Simulation summary

At the r2SCAN meta-GGA level, Rb<sub>2</sub>ZrCl<sub>2</sub>F<sub>4</sub> [C2/m] shows a field gradient Vzz (Rb) of 2.79 ×10²¹ V/m², a field gradient's asymmetry (Rb) of 0.66, a quadrupole coupling size (Rb) of 9.02 MHz, a highest NQR line (Rb) of 4.83 MHz, a field gradient Vzz (Zr) of 17.6 ×10²¹ V/m² and a field gradient's asymmetry (Zr) of 0.35.
According to r2SCAN meta-GGA, Ba<sub>4</sub>MgAu [P-1] has a field gradient Vzz (Mg) of -0.39 ×10²¹ V/m², a field gradient's asymmetry (Mg) of 0.99, a quadrupole coupling size (Mg) of 1.90 MHz and a highest NQR line (Mg) of 0.502 MHz.
At the r2SCAN meta-GGA level, Cu<sub>5</sub>Au<sub>6</sub>Al [P2/m] shows a field gradient Vzz (Al) of 0.37 ×10²¹ V/m², a field gradient's asymmetry (Al) of 0.65, a quadrupole coupling size (Al) of 1.30 MHz and a highest NQR line (Al) of 0.364 MHz.
At the r2SCAN meta-GGA level, inverse spinel CuGa<sub>2</sub>O<sub>4</sub> [Imma] shows a field gradient Vzz (Cu) of -17.5 ×10²¹ V/m², a field gradient's asymmetry (Cu) of 0.04, a quadrupole coupling size (Cu) of 92.9 MHz and a highest NQR line (Cu) of 46.4 MHz.